Within r2SCAN with HSE06 band edges, Li on Mg's site in Li2Mg2(SO4)3 (Pbcn) (remark: further charges may be stable) is found to have an emission width at 300 K (electron capture at charge 0) of 0.95 eV. A H interstitial (H_i) in β-aluminum titanate was studied in r2SCAN with HSE06 band edges, where its emission width at 300 K (hole capture at charge 0) equals 0.61 eV. Within r2SCAN with HSE06 band edges, a substitutional Zr impurity at the La site (ZrLa) in lanthanum oxyorthosilicate (#15) (Wyckoff site 8f, x = 0.15, y = 0.12, z = 0.83) is found to have an emission width at 300 K (hole capture at charge 0) of 0.69 eV. An O monovacancy (VO) in La4Si2O7Se3 (#141) (16h site at (0, 0.03, 0.17)) was studied in r2SCAN with HSE06 band edges (remark: further charges may be stable), where its emission width at 300 K (hole capture at charge +1) equals 0.45 eV. Within r2SCAN with HSE06 band edges, interstitial O in SmBO3 (P-1) (remark: further charges may be stable) is found to have an emission width at 300 K (electron capture at charge -1) of 0.92 eV. A Se monovacancy (VSe) in γ-Sr2GeSe4 (Wyckoff position 8c at (0.06, 0.28, 0.14)) was studied in r2SCAN+rVV10 with HSE06 band edges (remark: further charges may be stable), where its emission width at 300 K (electron capture at charge +1) equals 0.49 eV. A substitutional Li impurity at the Cd site (LiCd) in rubidium cadmium chloride (#62) was studied in r2SCAN+rVV10 with HSE06 band edges, where its emission width at 300 K (electron capture at charge 0) equals 0.75 eV. Within r2SCAN with HSE06 band edges, a substitutional K impurity at the Ba site (KBa) in B8 barium oxide is found to have an emission width at 300 K (electron capture at charge 0) of 0.48 eV. Within r2SCAN with HSE06 band edges, a Ga antisite on the Li site (GaLi) in GaLiK2F6 (#225) (remark: further charges may be stable) is found to have an emission width at 300 K (hole capture at charge 0) of 0.91 eV. A H interstitial (H_i) in zinc blende beryllium sulfide (#216) was studied in r2SCAN with HSE06 band edges, where its emission width at 300 K (hole capture at charge -1) equals 0.64 eV. An O self-interstitial (O_i) in rutile tin dioxide was studied in r2SCAN with HSE06 band edges, where its emission width at 300 K (electron capture at charge +1) equals 0.61 eV. An O monovacancy (VO) in strontium lutetium oxide (#62) (Wyckoff position 4c at (0.48, 0.25, 0.28)) was studied in r2SCAN with HSE06 band edges (remark: further charges may be stable), where its emission width at 300 K (hole capture at charge +1) equals 0.60 eV. Within r2SCAN with HSE06 band edges, magnesium at the samarium position in monoclinic samarium iodate (P21/c, no. 14) (remark: further charges may be stable) is found to have an emission width at 300 K (electron capture at charge 0) of 0.69 eV. A substitutional Sb impurity at the Sn site (SbSn) in SnMg2SiAs4 (#82) was studied in r2SCAN+rVV10 with HSE06 band edges, where its emission width at 300 K (hole capture at charge 0) equals 0.25 eV. Within HSE, a substitutional Cl impurity at the O site (ClO) in orthorhombic perovskite BTO (4e Wyckoff site, (x, y, z) = (0.5, 0.24, 0.27)) (remark: further charges may be stable; By its imaginary polar vibration the perfect crystal would distort at 0 K, and these numbers are for the undistorted form) is found to have an emission width at 300 K (hole capture at charge 0) of 0.68 eV. An O self-interstitial (O_i) in scheelite lutetium orthovanadate was studied in r2SCAN with HSE06 band edges, where its emission width at 300 K (hole capture at charge -2) equals 0.63 eV.